First-principles data

TaNb2Bi3 [I4_1md, no. 109] | HISS | volume of the conventional unit cell (Z = 4) 533.9 Å³
Cs2LiNbSe4 [C2] | HSEsol | volume of the conventional unit cell 549.8 Å³ | number of atoms in the cell 16
HfFeSb [Pnma, no. 62] | r²SCAN | volume of the conventional unit cell (12 atoms) 217.0 Å³ | volume per atom 18.08 Å³
YZn [Fm-3m, no. 225] | LDA | volume of the conventional unit cell 189.8 Å³ | number of atoms in the cell 8